First-principles data

With r2SCAN meta-GGA, we obtain for Ag1 Ir3 La2 Sn4 (P4̄m2) a (ρλ)_max (worst transport axis) of 69.4 ×10⁻¹⁶ Ω m².
With r2SCAN meta-GGA, we obtain for Al1 In5 Mg6 (Immm) a (ρλ)_max (worst transport axis) of 10.3 ×10⁻¹⁶ Ω m².
Calculations on Cr2 Si2 Tb1 (I4/mmm) with r2SCAN meta-GGA yield a (ρλ)_max (worst transport axis) of 26.0 ×10⁻¹⁶ Ω m².
Calculations on Mo1 Nb6 Ru5 (Immm) with r2SCAN meta-GGA yield a (ρλ)_max (worst transport axis) of 15.9 ×10⁻¹⁶ Ω m².
With r2SCAN meta-GGA, we obtain for Ag1 Au4 Pt4 (I4/mmm) a (ρλ)_max (worst transport axis) of 10.9 ×10⁻¹⁶ Ω m².
Calculations on Ga1 Mg1 Pd1 (P6̄m2) with r2SCAN meta-GGA yield a (ρλ)_max (worst transport axis) of 19.3 ×10⁻¹⁶ Ω m².
With r2SCAN meta-GGA, we obtain for Ru6 Sn1 Zr5 (Immm) a (ρλ)_max (worst transport axis) of 66.2 ×10⁻¹⁶ Ω m².
Calculations on B1 Cu2 Pd3 (Cmmm) with r2SCAN meta-GGA yield a (ρλ)_max (worst transport axis) of 12.4 ×10⁻¹⁶ Ω m².
With r2SCAN meta-GGA, we obtain for Cu11 Ga9 (C2/m) a (ρλ)_max (worst transport axis) of 15.3 ×10⁻¹⁶ Ω m².
With r2SCAN meta-GGA, we obtain for YCoNiP2 (I-4m2) a (ρλ)_max (worst transport axis) of 33.8 ×10⁻¹⁶ Ω m².
Calculations on Bi4 Ni3 (C2/m) with r2SCAN meta-GGA yield a (ρλ)_max (worst transport axis) of 19.6 ×10⁻¹⁶ Ω m².
With r2SCAN meta-GGA, we obtain for Cr1 Hf2 S4 (C2/m) a (ρλ)_max (worst transport axis) of 70.0 ×10⁻¹⁶ Ω m².
Calculations on Mn1 Si1 Tb1 (Pnma) with r2SCAN meta-GGA yield a (ρλ)_max (worst transport axis) of 41.6 ×10⁻¹⁶ Ω m².
Calculations on Co1 Ga2 Ni1 Rh4 (P4/mmm) with r2SCAN meta-GGA yield a (ρλ)_max (worst transport axis) of 26.6 ×10⁻¹⁶ Ω m² and a degree of spin polarization of the current of 93 %.
Calculations on Ga1 Te4 V2 (C2/m) with r2SCAN+rVV10 yield a (ρλ)_max (worst transport axis) of 125 ×10⁻¹⁶ Ω m².
Calculations on ErNiAl4 (Cmcm) with r2SCAN meta-GGA yield a (ρλ)_max (worst transport axis) of 34.5 ×10⁻¹⁶ Ω m².
Calculations on La2 Sb4 Zn1 (P4̄m2) with r2SCAN+rVV10 yield a (ρλ)_max (worst transport axis) of 65.8 ×10⁻¹⁶ Ω m².
Calculations on Cu1 Ni3 Rh1 (P2₁/m) with r2SCAN meta-GGA yield a (ρλ)_max (worst transport axis) of 11.9 ×10⁻¹⁶ Ω m² and a degree of spin polarization of the current of 56 %.
Calculations on TcAuAl2 (P4/mmm) with r2SCAN meta-GGA yield a (ρλ)_max (worst transport axis) of 16.9 ×10⁻¹⁶ Ω m².
With r2SCAN meta-GGA, we obtain for Ag2 Ga1 Y1 (P6₃/mmc) a (ρλ)_max (worst transport axis) of 17.6 ×10⁻¹⁶ Ω m².
Calculations on Ag1 In4 Mg3 (C2/m) with r2SCAN meta-GGA yield a (ρλ)_max (worst transport axis) of 13.2 ×10⁻¹⁶ Ω m².
Calculations on Al3 Y5 (I4/mcm) with r2SCAN meta-GGA yield a (ρλ)_max (worst transport axis) of 59.5 ×10⁻¹⁶ Ω m² and a degree of spin polarization of the current of 11 %.
Calculations on Al1 Ba1 Ge1 (P6₃/mmc) with r2SCAN meta-GGA yield a (ρλ)_max (worst transport axis) of 54.0 ×10⁻¹⁶ Ω m².
With r2SCAN meta-GGA, we obtain for La8 Rh3 Ru1 (C222) a (ρλ)_max (worst transport axis) of 34.0 ×10⁻¹⁶ Ω m².